DFT results

| formula | symmetry | system | theory | remark | result |
|---|---|---|---|---|---|
| Sr2RhSb2 | C2/m | 121Sb Mössbauer spectrum | r²SCAN+rVV10 | - | ⟨δ⟩ relative to InSb 0.91 mm/s |
| Au3CoC6N6 | P-31m, no. 162 | - | hybrid DFT (HSE06) | - | computed smallest direct gap 4.386 eV; harmonic mean of the directional hole effective masses 0.957 mₑ |
| Ni4Co3B3 | P6_3mc, no. 186 | double counting: fixed, bands: r2scan, kelvin: 600 | r²SCAN+DMFT at 600 K with a fixed double counting | - | magnetic-ion PDOS normalized to the total DOS at the poorer DMFT gap edge (0 when the gap is absent or determined by a wide band) 0.00 % |
| SrAg2Sn2 | I4/mmm | neutral Ag vacancy, Ag-rich | DFT (r2SCAN) | - | formation energy 0.64 eV |
| Cu3SiO4 | Cmme, no. 67 | - | hybrid DFT (HSE06) | - | computed band-gap energy 2.09 eV |
| Zr2AlB2 | P-6m2 | - | DFT (r2SCAN) | - | formation enthalpy -0.77 eV atom⁻¹ |
| MnPbO3 | C2/c, no. 15 | - | r²SCAN+U | - | computed smallest valence-to-conduction band separation at the same k-point 1.38 eV; computed band gap with SOC 1.36 eV |
| Sc2GeO5 | C2/c, no. 15 | - | DFT (r2SCAN) | - | formation enthalpy -3.12 eV atom⁻¹ |
| ordered Hf0.75Zr0.125Ti0.125 | Amm2, no. 38 | - | DFT (r2SCAN) | - | unscreened Drude plasma frequency ħω_p 3.86 eV; lowest plasmon frequency 17.09 eV; total solar absorptance of an opaque surface 41 %; visible light transmittance of a 10 nm film 17 %; energy width ΔE of the hyperbolic window 0.00 eV; average imaginary part of the interband relative permittivity (800–2500 nm) 34 |
| GaHf4Ge | I422, no. 97 | - | PBEsol + SOC | - | superconducting Tc (mu* = 0.10) 0.22 K; superconducting Tc (mu* = 0.16) 0.00 K |
| Pt5Ni6V | Immm, no. 71 | - | DFT (r2SCAN) | - | average V Bader charge 1.28 e; average Ni Bader charge 0.25 e; average Pt Bader charge -0.55 e |
| WMnCuO6 | P4_2nm, no. 102 | - | r²SCAN+U | - | size of the spin moment per copper atom with spin-orbit interaction included 0.72 Bohr magnetons; size of the spin moment per manganese atom with spin-orbit interaction included 2.56 Bohr magnetons |
| Mo25As19 | Cm | - | DFT (r2SCAN) | - | net spin moment 0.00 Bohr magnetons per atom |
| amorphous Ge25Si25Te50 | - | - | r²SCAN+rVV10 | a learned potential made the glass; this method failed its lab check; its conductivities tend to be low | harmonic (Allen-Feldman) thermal conductivity at 100 K 0.135 W/(m K); harmonic (Allen-Feldman) thermal conductivity at 150 K 0.142 W/(m K); harmonic (Allen-Feldman) thermal conductivity at 200 K 0.146 W/(m K); harmonic (Allen-Feldman) thermal conductivity at 250 K 0.147 W/(m K); harmonic (Allen-Feldman) thermal conductivity at 400 K 0.149 W/(m K); harmonic (Allen-Feldman) thermal conductivity at 500 K 0.149 W/(m K) |
| Sr2CaRhO6 | P21/c | - | DFT (r2SCAN) | - | strontium electric field gradient (Vzz) -4.16 ×10²¹ V/m²; Sr quadrupolar asymmetry parameter ηQ 0.29; absolute value of eQV_zz/h at the strontium nucleus 30.7 MHz; highest NQR transition frequency for Sr 5.08 MHz; calcium electric field gradient (Vzz) -0.36 ×10²¹ V/m²; Ca quadrupolar asymmetry parameter ηQ 0.63 |
| Pm-3m SrTiO3(110) on R-3m GaGeTe(0001) | - | - | r²SCAN+rVV10 with HSE06 band edges | - | valence band lineup (SrTiO3 measured from GaGeTe) -2.31 eV; conduction band lineup (SrTiO3 measured from GaGeTe) 0.22 eV |
| Sn2InBi3Se8 | C2/m, no. 12 | vacant Se site, 4i, frac. coords. 0.12 0 0.46, growth conditions minimizing the defect's E_form | r²SCAN+rVV10 with HSE06 band edges | further charges may be stable | E_form (EF at midgap) 0.71 eV |
| BiAlCdTe | R3m, no. 160 | - | HSE06 + SOC | - | ratio of a-axis electrical conductivity to relaxation time at 300 K without doping 0.12 ×10¹⁸ per Ω m s; ratio of a-axis electrical conductivity to relaxation time at 600 K without doping 0.61 ×10¹⁸ per Ω m s; ratio of a-axis electrical conductivity to relaxation time at 900 K without doping 1.4 ×10¹⁸ per Ω m s; ratio of c-axis electrical conductivity to relaxation time at 300 K without doping 0.035 ×10¹⁸ per Ω m s; ratio of c-axis electrical conductivity to relaxation time at 600 K without doping 0.20 ×10¹⁸ per Ω m s; ratio of c-axis electrical conductivity to relaxation time at 900 K without doping 0.49 ×10¹⁸ per Ω m s |
| WZrSi | Pnma, no. 62 | - | DFT (r2SCAN) | metallic, and in good metals electrons carry most of the heat | electronic thermal conductivity from the Wiedemann–Franz law at 300 K 24 W/(m K); B/G 1.74; P-wave velocity VP 5.95 km/s; transverse sound velocity 3.39 km/s; average sound velocity 3.77 km/s; θD 438 K; κph,min 1.1 W/(m K) |
| non-crystalline (HfO2)0.906(Al2O3)0.042(SiO2)0.052 | - | - | r²SCAN with HSE06's shift | a learned potential made the glass | computed Tauc gap 5.528 eV; n(633 nm) 2.036 |
| RbCoF4 | P-1 | - | hybrid DFT (HSE06) | - | computed smallest valence-to-conduction band separation at the same k-point 4.14 eV |
| Ca2SF2 | P-3m1, no. 164 | [0001]–[1-100] shear strain: +3% | PET-OMat-S (machine-learned potential) | - | min. optical phonon freq. at Γ (imag. as negative) 141.8 cm^-1 |
| AlCaRbS3 | Cmcm, no. 63 | - | r²SCAN+rVV10 | - | energy above the ground-state hull 75 meV/atom; E_coh 4.45 eV atom⁻¹; mass density 2.61 g/cm³ |
| GaSrN | P4/nmm, no. 129 | uniaxially strained by -3% along [100] | MACE-MPA-0 (machine-learned potential) | - | min. optical phonon freq. at Γ (imag. as negative) 60.91 cm^-1 |